Simulation summary

compound & symmetry & functional & remark & result \\
\hline
strontium iridium oxide Sr$_2$IrO$_4$ & No. 123 & SevenNet-0 (machine-learned potential) & - & cell volume (7 atoms) 119.3 Å³ \\
Mn2CoNi & P4/mmm & MEAM (force field) & doubtful: it relaxed to a cell whose proportions differ from the given one's by over 8% & unit cell volume 45.93 Å³; number of atoms in the cell 4; volume per atom 11.48 Å³ \\
zinc-blende ZnS & No. 216 & r2SCAN meta-GGA & - & unit-cell volume (8 atoms) 156.5 Å³; volume per atom 19.56 Å³ \\
intermetallic Nb$_2$VW & No. 225 & r²SCAN+D3(BJ) & - & volume of the unit cell (Z = 4) 257.2 Å³ \\
intermetallic MgPdAg & No. 164 & r2SCAN meta-GGA & - & conventional cell volume 98.28 Å³; number of atoms in the cell 6 \\
lanthanum vanadium oxide LaV$_3$O$_9$ & No. 20 & r2SCAN meta-GGA & - & unit-cell volume 840.8 Å³; number of formula units Z 4; volume per atom 16.17 Å³ \\
titanium niobium germanide TiNbGe$_4$ & No. 22 & MACE-MPA-0 (machine-learned potential) & - & cell volume V (Z = 4) 389.9 Å³ \\
Mg5Se3 & R-3m & r²SCAN+rVV10 & - & volume of the conventional unit cell (hexagonal axes) 538.8 Å³; number of atoms in the cell 24 \\